Ba4SrTe5 in R-3m
functional: r2SCAN+rVV10
isochoric heat capacity (50 K): 155 J/(mol K)
isochoric heat capacity (100 K): 219 J/(mol K)
isochoric heat capacity (200 K): 241 J/(mol K)
isochoric heat capacity (298 K): 246 J/(mol K)
isochoric heat capacity (600 K): 248 J/(mol K)
isochoric heat capacity (1000 K): 249 J/(mol K)

Zr4NiCo in I422
functional: PBEsol+DMFT
electronic heat capacity coefficient γ: 18.138 mJ/(mol K²)